Calculated properties

According to DFT (r2SCAN), Ga5NP3As in R3m, rhombohedral has a unit cell volume (hexagonal axes) of 567.3 Å³, a number of atoms in the cell of 30 and a volume per atom of 18.91 Å³.
At the HISS level, Fe4Sb5O13 in P-1, triclinic (remark: not the ground state) shows a volume of the unit cell of 646.1 Å³ and a number of atoms in the cell of 44.
According to vdW-DF-C09, MgAg2Al in Fm-3m has a cell volume V (Z = 4) of 270.3 Å³.
At the rSCAN level, SrPd2As2 in I4/mmm, tetragonal shows a unit cell volume of 198.9 Å³, a number of formula units Z of 2 and a volume per atom of 19.89 Å³.
According to DFT-LDA, S in P3221 (remark: doubtful: it relaxed to a cell whose proportions differ from the given one's by over 8%) has a cell volume of 188.8 Å³ and a number of atoms in the cell of 9.
At the DFT (PBEsol) level, In2Ti2O7 in C2/m shows a cell volume of 300.5 Å³ and a number of atoms in the cell of 22.
According to DFT (PBEsol), Au2ZnSnS4 in I-42m has a volume of the conventional unit cell (Z = 2) of 353.5 Å³ and a volume per atom of 22.09 Å³.
At the PET-MAD-S 1.6+D3(BJ) (machine-learned potential) level, BiSb3S2Se2Te2 in Pm, monoclinic shows a cell volume (Z = 1) of 290.9 Å³ and a volume per atom of 29.09 Å³.
According to SevenNet-0 (machine-learned potential), PtNiGeSi in Pmn2_1, orthorhombic has a unit cell volume of 115.7 Å³, a number of formula units Z of 2 and a volume per atom of 14.46 Å³.
At the MACE-MPA-0 (machine-learned potential) level, Be4Sn4P4Bi3Sb in P1 shows a unit-cell volume (Z = 1) of 393.2 Å³.
At the DFT-LDA level, Ti2Ag2CoCuAl2 in P-4m2 shows a unit cell volume (Z = 1) of 111.7 Å³.
According to PET-OMAD-S (machine-learned potential), Pb3STe2 in P-3m1, trigonal has a cell volume V (6 atoms) of 184.2 Å³.
According to r2SCANh, orthorhombic perovskite strontium zirconium trioxide in Pnma, orthorhombic has a unit cell volume (Z = 4) of 276.2 Å³.
At the MACE-MPA-0 (machine-learned potential) level, KLaZr2O6 in Amm2, orthorhombic shows a conventional cell volume (20 atoms) of 294.9 Å³ and a volume per atom of 14.74 Å³.
At the r2SCAN+D4 level, TiIrBi in F-43m shows a volume of the conventional unit cell (12 atoms) of 244.1 Å³.
At the PET-MAD-S 1.6 (machine-learned potential) level, HfWN2 in P-6 shows a cell volume of 138.6 Å³ and a number of formula units Z of 3.
At the rVV10 level, C4H24Cl2N8NiO8Te4 in P-1, triclinic shows a unit-cell volume (51 atoms) of 560.1 Å³ and a volume per atom of 10.98 Å³.
At the DFT (r2SCAN) level, YCuSTe in P2_1/c, monoclinic shows a cell volume V of 347.8 Å³ and a number of formula units Z of 4.
According to MACE-MPA-0 (machine-learned potential), ZnGeSe3 in R-3 has a unit cell volume (hexagonal axes, Z = 6) of 753.9 Å³.
At the MACE-MPA-0 (machine-learned potential) level, EuRhAl4Si2 in P4/mmm, tetragonal shows a volume of the conventional unit cell of 144.2 Å³, a number of atoms in the cell of 8 and a volume per atom of 18.03 Å³.
At the hybrid DFT (HSE06) level, gadolinium oxyselenide (Gd2O2Se) in P-3m1, trigonal shows a unit cell volume (Z = 1) of 90.20 Å³.
At the SevenNet-0 (machine-learned potential) level, Fe4AuGeC2 in P-6m2, hexagonal shows a unit-cell volume (8 atoms) of 90.52 Å³.
According to r2SCAN+D3(BJ)+SOC, Hf3Ta3Sn2 in R32, rhombohedral has a unit cell volume (hexagonal axes, Z = 3) of 473.5 Å³.
According to DFT (r2SCAN), RbCdPdF6 in Imma, orthorhombic has a unit-cell volume (36 atoms) of 576.7 Å³.
At the DFT (r2SCAN) level, Lu2Os3Be in P6_3/mmc, hexagonal shows a volume of the conventional unit cell of 196.8 Å³, a number of formula units Z of 2 and a volume per atom of 16.40 Å³.
According to DFT (r2SCAN), La2Pt in Pnma, orthorhombic has a cell volume V (12 atoms) of 347.3 Å³ and a volume per atom of 28.94 Å³.
At the DFT (r2SCAN) level, HgRhF6 in R-3 shows a volume of the unit cell (hexagonal axes, 24 atoms) of 335.8 Å³ and a volume per atom of 13.99 Å³.
According to vdW-DF2, full-Heusler Ru2VGe has a volume of the unit cell of 235.0 Å³ and a number of formula units Z of 4.
According to r2SCANh, CdI2-type MgI2 in P-3m1 has a unit cell volume (Z = 1) of 108.6 Å³.
According to DFT (PBEsol), strontium fluorotitanate (SrTiF6) in R-3m, rhombohedral has a volume of the conventional unit cell (hexagonal axes) of 308.6 Å³ and a number of formula units Z of 3.
According to hybrid DFT (HSE06), TaCu in P4/nmm has a cell volume of 60.72 Å³ and a number of formula units Z of 2.
At the HSEsol level, K16YBi7Cl40 in Cm shows a unit cell volume of 3438 Å³, a number of atoms in the cell of 128 and a volume per atom of 26.86 Å³.